First-principles data

| Compound | Space group | Theory | Result |
|---|---|---|---|
| Y₈NiZn₂ | C2/m, #12 | r2SCAN | stiffness matrix element C46 3.8 GPa |
| Hf2FeAl3 | R-3m | r2SCAN | E_f -0.46 eV atom⁻¹ |